Computed values

formula & space group & theory & specific heat (300 K) [kJ/(kg K)] \\
\hline
Ca2HfO4 & Pbam & r²SCAN & 0.441 \\
silicon-I & - & r²SCAN & 0.706 \\
Ga$_4$As$_3$P & P-43m, no. 215 & r²SCAN & 0.344 \\
CuGe$_2$P$_3$ & Imm2, no. 44 & r²SCAN & 0.438 \\